At the r2SCAN level, Ti$_2$WSi$_6$ in C222, orthorhombic shows a Fermi-level density of states of 0.25 per eV per atom.